First-principles data

At the PET-MAD-S 1.6 (machine-learned potential) level, Sc₈Se (P6̄2m, No. 189) shows a conventional cell volume of 209.6 Å³ and a number of formula units Z of 1. According to r²SCAN, ThPdSi (P6₃mc, No. 186) has a conventional cell volume (6 atoms) of 127.6 Å³ and a volume per atom of 21.26 Å³. According to PET-OMat-S (machine-learned potential), SnGe₆Pb (P3m1, No. 156) has a conventional cell volume (Z = 1) of 218.7 Å³. At the r²SCAN level, CaHf4O9 (I-4) shows a conventional cell volume of 331.2 Å³, a number of formula units Z of 2 and a volume per atom of 11.83 Å³. At the HSE level, ScZr₄TiSi₄ (P4/m, No. 83) shows a conventional cell volume of 181.1 Å³, a number of formula units Z of 1 and a volume per atom of 18.11 Å³. According to r²SCAN, BaLaWReN₆ (R3, No. 146) has a conventional cell volume (hexagonal axes) of 407.4 Å³, a number of formula units Z of 3 and a volume per atom of 13.58 Å³. At the GGA-PBEsol level, BaMg₃ (Fm3̄m, No. 225) shows a conventional cell volume (Z = 4) of 467.6 Å³. At the PET-OMAD-S (machine-learned potential) level, CsKNa₂Hg₄P₄ (I4mm, No. 107) shows a conventional cell volume of 628.2 Å³ and a number of formula units Z of 2. According to EAM (force field), face-centered cubic cobalt has a conventional cell volume (4 atoms) of 45.28 Å³. At the PET-MAD-S 1.6 (machine-learned potential) level, SbAl2P2As (P3m1) shows a conventional cell volume of 147.3 Å³, a number of formula units Z of 1 and a volume per atom of 24.55 Å³. According to r²SCAN, InSb (indium antimonide) (P4/nmm, No. 129) has a conventional cell volume (4 atoms) of 119.9 Å³. At the r²SCAN level, In4N2AsSb (P-4m2) shows a conventional cell volume of 181.3 Å³, a number of formula units Z of 1 and a volume per atom of 22.66 Å³.